{"formula": "Ba₂TiO₄(010) on Zn₂SnO₄(101) [spinel (111)]", "xc": "r2SCAN+rVV10", "ideal work of separation (W_sep) [J/m²]": 1.45, "shortest interfacial contact distance [Å]": 1.88, "interfacial dipole shift [eV]": -2.24}
{"formula": "Fm-3m PbSe(110) on P-4m2 Ga2AsP(112) [zincblende (110)]", "xc": "r2SCAN+rVV10", "ideal work of separation (W_sep) [J/m²]": 0.570, "shortest interfacial contact distance [Å]": 2.28, "interfacial dipole shift [eV]": -0.501}
{"formula": "PdCoO₂(011̄2) on Tb(0001)", "xc": "r2SCAN+rVV10", "ideal work of separation (W_sep) [J/m²]": 4.78, "shortest interfacial contact distance [Å]": 2.14, "contact potential difference [eV]": 1.63}
{"formula": "Sr₂PdO₃(001) on Si₃Ge(112) [diamond structure (110)]", "xc": "r2SCAN+rVV10", "ideal work of separation (W_sep) [J/m²]": 1.03, "shortest interfacial contact distance [Å]": 1.62, "interfacial dipole shift [eV]": -2.44}
{"formula": "Ti₂AlN(0001) on BaMoO₃(111)", "xc": "r2SCAN+rVV10", "ideal work of separation (W_sep) [J/m²]": 3.34, "shortest interfacial contact distance [Å]": 2.72, "contact potential difference [eV]": 0.97}
{"formula": "R-3m PdCoO2(0001) on P-62m Pd2Ge(11-21)", "xc": "r2SCAN+rVV10", "ideal work of separation (W_sep) [J/m²]": 4.03, "shortest interfacial contact distance [Å]": 2.37, "contact potential difference [eV]": -0.47}
{"formula": "BaPd(010) on TaRuSb(110)", "xc": "r2SCAN+rVV10", "remark": "this method failed a lab check: work of separation", "ideal work of separation (W_sep) [J/m²]": 1.69}
{"formula": "Bi₂Te₂Se(0001) on MoO₃(100)", "xc": "r2SCAN+rVV10", "ideal work of separation (W_sep) [J/m²]": 0.23, "shortest interfacial contact distance [Å]": 3.28, "interfacial dipole shift [eV]": -1.03}
{"formula": "NdTe(100) on TiC(100)", "xc": "r2SCAN+rVV10", "ideal work of separation (W_sep) [J/m²]": 1.18, "shortest interfacial contact distance [Å]": 2.50, "contact potential difference [eV]": -1.10}
{"formula": "W₅Si₃(100) on Cr₃Si(100)", "xc": "r2SCAN+rVV10", "ideal work of separation (W_sep) [J/m²]": 4.40, "shortest interfacial contact distance [Å]": 2.36, "contact potential difference [eV]": 0.288}
{"formula": "PbS(111) on Zn₂SiO₄(213̄1)", "xc": "r2SCAN+rVV10", "ideal work of separation (W_sep) [J/m²]": 1.01, "shortest interfacial contact distance [Å]": 2.22, "interfacial dipole shift [eV]": -1.10}
{"formula": "Au(111) on BaSb₂O₆(101̄1)", "xc": "r2SCAN+rVV10", "remark": "this method failed a lab check: work of separation", "ideal work of separation (W_sep) [J/m²]": 0.74}
{"formula": "C2/m TaAs2(10-1) on F-43m YNiSb(110)", "xc": "r2SCAN+rVV10", "remark": "this method failed a lab check: work of separation", "ideal work of separation (W_sep) [J/m²]": 1.42}
{"formula": "WN(101̄0) on PbF₄(001)", "xc": "r2SCAN+rVV10", "remark": "this method failed a lab check: work of separation", "ideal work of separation (W_sep) [J/m²]": 2.15}
{"formula": "Y₂Si₂O₇(110)/Rh(111) interface", "xc": "r2SCAN+rVV10", "remark": "this method failed a lab check: a work of adhesion's change between two substrates", "separation work [J/m²]": 1.24, "work of adhesion (capped at twice the metal surface energy) [J/m²]": 1.24, "contact angle θ [°]": 122}
{"formula": "DyNiSb(110) on CuGaSe₂(110)", "xc": "r2SCAN+rVV10", "ideal work of separation (W_sep) [J/m²]": 1.34, "shortest interfacial contact distance [Å]": 2.27, "interfacial dipole shift [eV]": -1.15}
{"formula": "Fm-3m LuS(100) on I4/mmm La2O2Te(102)", "xc": "r2SCAN+rVV10", "remark": "this method failed a lab check: work of separation", "ideal work of separation (W_sep) [J/m²]": 0.662}
{"formula": "MgB₂(101̄1) on Gd₂O₃(110)", "xc": "r2SCAN+rVV10", "remark": "this method failed a lab check: work of separation", "ideal work of separation (W_sep) [J/m²]": 1.32}
{"formula": "ZnTe(110) on GeSe(001)", "xc": "r2SCAN+rVV10", "ideal work of separation (W_sep) [J/m²]": 0.27, "shortest interfacial contact distance [Å]": 2.48, "interfacial dipole shift [eV]": 0.08}
{"formula": "Fm-3m SrSe(100) on Fm-3m PbSe(100), fit 2", "xc": "r2SCAN+rVV10", "ideal work of separation (W_sep) [J/m²]": 0.424, "shortest interfacial contact distance [Å]": 3.13, "interfacial dipole shift [eV]": -0.477}
{"formula": "Se(101̄0) on Ag₃AsS₄(110)", "xc": "r2SCAN+rVV10", "ideal work of separation (W_sep) [J/m²]": 0.24, "shortest interfacial contact distance [Å]": 2.76, "interfacial dipole shift [eV]": -0.48}
{"formula": "Pt(100) on HfB₁₂(100), fit 3", "xc": "r2SCAN+rVV10", "ideal work of separation (W_sep) [J/m²]": 4.77, "shortest interfacial contact distance [Å]": 2.07, "contact potential difference [eV]": 1.77}
{"formula": "I4/mmm In(101) on I-4 Ni3P(100), fit 4", "xc": "r2SCAN+rVV10", "ideal work of separation (W_sep) [J/m²]": 2.37, "shortest interfacial contact distance [Å]": 2.59, "contact potential difference [eV]": -0.801}
{"formula": "Ba₂HfS₄(101) on monoclinic ZrO₂(110)", "xc": "r2SCAN+rVV10", "ideal work of separation (W_sep) [J/m²]": 1.40, "shortest interfacial contact distance [Å]": 2.05, "interfacial dipole shift [eV]": 0.125}
{"formula": "Pd(110) on ZrTe₅(010)", "xc": "r2SCAN+rVV10", "ideal work of separation (W_sep) [J/m²]": 1.94, "shortest interfacial contact distance [Å]": 2.55, "contact potential difference [eV]": 0.261}
{"formula": "Fm-3m HoAs(100) on C2/c Y2SiO5(10-1)", "xc": "r2SCAN+rVV10", "remark": "this method failed a lab check: work of separation", "ideal work of separation (W_sep) [J/m²]": 1.05}
{"formula": "TiO₂(112) [I4₁/amd] on RuS₂(100)", "xc": "r2SCAN+rVV10", "ideal work of separation (W_sep) [J/m²]": 1.67, "shortest interfacial contact distance [Å]": 2.12, "interfacial dipole shift [eV]": 0.473}
{"formula": "Al(100) on AgIn₅Se₈(001), fit 2", "xc": "r2SCAN+rVV10", "remark": "this method failed a lab check: work of separation", "ideal work of separation (W_sep) [J/m²]": 0.605}
{"formula": "Ti-terminated Ti₃SiC₂(0001)/Bi(0001) interface", "xc": "r2SCAN+rVV10", "separation work [J/m²]": 1.84, "work of adhesion (capped at twice the metal surface energy) [J/m²]": 0.62, "contact angle θ [°]": 0, "equilibrium interface separation d_eq [Å]": 2.43}
{"formula": "Fm-3m PtSn2(110) on I-42m Cu2CdGeTe4(001)", "xc": "r2SCAN+rVV10", "remark": "this method failed a lab check: work of separation", "ideal work of separation (W_sep) [J/m²]": 0.691}
{"formula": "Im-3m Na(110) on P21/c LaVO4(001)", "xc": "r2SCAN+rVV10", "remark": "this method failed a lab check: work of separation", "ideal work of separation (W_sep) [J/m²]": 0.751}
{"formula": "KMgF₃(110) on La₂TiO₅(100), fit 3", "xc": "r2SCAN+rVV10", "ideal work of separation (W_sep) [J/m²]": 1.50, "shortest interfacial contact distance [Å]": 2.06, "interfacial dipole shift [eV]": 0.904}